* Pb3CdS4 [P-43m, cubic]: PET-OMat-S (machine-learned potential) conventional cell volume (8 atoms) 269.4 Å³
* WMoRuCo [Pmmm]: MACE-MPA-0 (machine-learned potential) cell volume V 55.97 Å³, number of formula units Z 1